DFT results

| Compound | Space group | Method | Conventional cell volume [Å³] | Number of formula units Z |
|---|---|---|---|---|
| SiSnO4 | Cmmm | PET-OMat-S (machine-learned potential) | 122.6 | 2 |